{"compound": "BaGaSi", "space_group": "P-6m2", "system": "on the lattice of BaCuSi", "method": "HSE12", "calculated band gap [eV]": 0.00}
{"compound": "Na2Cu(SeO4)2", "space_group": "P-1", "method": "r2SCAN+U", "nearest neighbours (Se–O) [Å]": 1.63, "nearest neighbours (Cu–O) [Å]": 1.94, "nearest neighbours (Na–O) [Å]": 2.34}
{"compound": "Mg2CaBN3", "space_group": "P63/mmc", "method": "SOGGA", "volume [Å³/atom]": 14.1}
{"compound": "Ba4BiP", "space_group": "P4/mmm", "method": "r2SCAN+rVV10", "mean Bader basin volume (Ba) [Å³]": 34.4, "mean Bader basin volume (Bi) [Å³]": 67.6, "mean Bader basin volume (P) [Å³]": 44.4}
{"compound": "RbSiH3 (rubidium silanide)", "space_group": "No. 11", "system": "(010) surface plane, 13.4 Å thin film", "method": "r²SCAN", "surface ionization energy [eV]": 4.05}
{"compound": "SrPdF5", "space_group": "No. 15", "method": "r²SCAN", "remark": "without LO-TO splitting", "highest zone-center phonon frequency [cm-1]": 591}
{"compound": "CdIn2HfO6", "space_group": "No. 146", "method": "r²SCAN", "formation energy [eV/atom]": -2.27}
{"compound": "Cs(NH3)OH", "space_group": "No. 14", "system": "(010) surface plane, H-terminated, with N beneath, from the bulk band edges", "method": "r2SCAN+rVV10", "surface electron affinity [eV]": 0.08}
{"compound": "Mn4OsIrPd4", "space_group": "Amm2", "method": "r²SCAN", "remark": "the magnetic order is undecided", "largest atomic moment [μB]": 3.87, "magnetisation [T]": 0.06, "size of the spin polarisation at Fermi level [%]": 18, "lead of parallel spins over the best other order [meV per magnetic atom]": -197}
{"compound": "Mg0.75Cd0.25Se/AlSb0.875P0.125, coherently strained to (110)-oriented GaSb", "method": "HSE06 with spin–orbit coupling", "hole barrier from the first layer into the second [eV]": -1.900, "calculated first layer's gap [eV]": 2.644, "calculated second layer's gap [eV]": 1.445}
{"compound": "Ti5Sn3N", "space_group": "P63/mcm", "method": "r²SCAN", "colour CIELAB (L*)": 75, "colour CIELAB (a*)": -1, "colour CIELAB (b*)": -1, "colour CIELAB (C*)": 1}
{"compound": "ordered Ge0.5Si2.5C", "space_group": "No. 25", "method": "r²SCAN", "lattice constant a [Å]": 3.464, "lattice constant b [Å]": 3.472, "lattice constant c [Å]": 9.896, "density [g/cm³]": 3.308, "mean distance to the nearest neighbour [Å]": 2.098}